{"formula": "monoclinic Ca2ZnGe2", "sg": "#12", "xc": "r2SCAN", "volume of the unit cell (20 atoms) [Å³]": 442.0}
{"formula": "orthorhombic MgVSiO4", "sg": "#62", "xc": "r2SCAN", "cell volume [Å³]": 296.2, "number of atoms in the cell": 28, "volume per atom [Å³]": 10.58}
{"formula": "orthorhombic Mg2Pb3S4Se", "sg": "#44", "xc": "HSE06", "volume of the conventional unit cell [Å³]": 613.8, "number of formula units Z": 2, "volume per atom [Å³]": 30.69}
{"formula": "Sc2InN3", "sg": "P-3m1", "xc": "r2SCAN", "unit cell volume [Å³]": 141.5, "number of formula units Z": 2, "volume per atom [Å³]": 11.79}
{"formula": "orthorhombic LaHfNO2", "sg": "#51", "xc": "r2SCAN", "unit-cell volume [Å³]": 140.0, "number of atoms in the cell": 10}
{"formula": "orthorhombic Nb3Pb", "sg": "#63", "xc": "PBEsol", "cell volume V [Å³]": 303.0, "number of formula units Z": 4}
{"formula": "cubic Cs3AsF6", "sg": "#225", "xc": "HSE06", "cell volume V [Å³]": 925.4, "number of formula units Z": 4}
{"formula": "orthorhombic In3GaP3As", "sg": "#25", "xc": "PBEsol", "cell volume [Å³]": 196.8, "number of formula units Z": 1}
{"formula": "monoclinic RbI3Cl2", "sg": "#11", "xc": "r2SCAN+rVV10", "unit cell volume [Å³]": 451.7, "number of formula units Z": 2, "volume per atom [Å³]": 37.64}
{"formula": "cubic RbRuO3", "sg": "#221", "xc": "r2SCAN+rVV10", "volume of the unit cell (5 atoms) [Å³]": 60.30}
{"formula": "orthorhombic ordered Mg0.5Hg0.5F2", "sg": "#65", "xc": "CHGNet 0.3.0 (machine-learned potential)", "cell volume [Å³]": 173.5, "number of atoms in the cell": 12, "volume per atom [Å³]": 14.46}
{"formula": "orthorhombic Sn2Si3Ge5", "sg": "#44", "xc": "PBEsol", "volume of the unit cell [Å³]": 476.5, "number of formula units Z": 2, "volume per atom [Å³]": 23.82}
{"formula": "Ca2UAs2O10", "sg": "C2/m", "xc": "PBEsol", "volume of the conventional unit cell (30 atoms) [Å³]": 410.4}
{"formula": "orthorhombic TiTa2CAs", "sg": "#63", "xc": "r2SCAN", "conventional cell volume [Å³]": 284.6, "number of formula units Z": 4, "volume per atom [Å³]": 14.23}
{"formula": "monoclinic B2S2O9", "sg": "#5", "xc": "HSE06+D3(BJ)", "unit-cell volume (26 atoms) [Å³]": 278.3}
{"formula": "orthorhombic LaTe3 (lanthanum tritelluride)", "sg": "#63", "xc": "PBEsol", "unit cell volume (Z = 4) [Å³]": 501.8}
{"formula": "tetragonal LuScIr2", "sg": "#123", "xc": "r2SCAN", "unit cell volume [Å³]": 70.24, "number of formula units Z": 1, "volume per atom [Å³]": 17.56}
{"formula": "tetragonal SrMgSi", "sg": "#129", "xc": "LDA", "unit cell volume [Å³]": 145.7, "number of atoms in the cell": 6}
{"formula": "orthorhombic SiC (carborundum)", "sg": "#51", "xc": "r2SCAN+D3(BJ)", "cell volume (8 atoms) [Å³]": 84.29}
{"formula": "hexagonal La5Pb3Cl", "sg": "#193", "xc": "PBEsol", "cell volume (18 atoms) [Å³]": 546.1}
{"formula": "triclinic Zn3WO5", "sg": "#1", "xc": "r2SCAN", "volume of the conventional unit cell [Å³]": 642.1, "number of formula units Z": 6}
{"formula": "tetragonal Li5Pt", "sg": "#123", "xc": "PET-OMAD-S (machine-learned potential)", "unit cell volume [Å³]": 96.40, "number of formula units Z": 1}
{"formula": "tetragonal ScNbO4 (scandium orthoniobate)", "sg": "#115", "xc": "PBEsol", "unit cell volume (6 atoms) [Å³]": 62.44}
{"formula": "orthorhombic Cs2AuAs", "sg": "#63", "xc": "SG4", "unit-cell volume (16 atoms) [Å³]": 562.5}